Calculated properties

RaYAgS3 in C2/m
functional: r²SCAN+rVV10 shifted to the HSE06 gap
refractive index at long wavelengths: 2.41
electronic permittivity: 5.79
refractive index at 589 nm: 2.57
birefringence at long wavelengths: 0.025
birefringence at 589 nm: 0.076
onset of direct absorption at 1 per μm: 2.68 eV

GaInSc2 in Pmma
functional: DFT-r2SCAN
states at the Fermi level per eV per atom of its element (Sc 3d): 0.61
states at the Fermi level per eV per atom of its element (In 5s): 0.015
states at the Fermi level per eV per atom of its element (In 5p): 0.10
states at the Fermi level per eV per atom of its element (Ga 4s): 0.032
states at the Fermi level per eV per atom of its element (Ga 4p): 0.12

BiGaPt2Zr2 in I-42d
functional: DFT-PBEsol
bulk modulus: 138 GPa

CaFeOSe in Cmc21
functional: DFT-r2SCAN
computed least direct gap slope with log volume: 0.24 eV
log moment slope with log volume: 0.13
hydrostatic bulk modulus: 63.7 GPa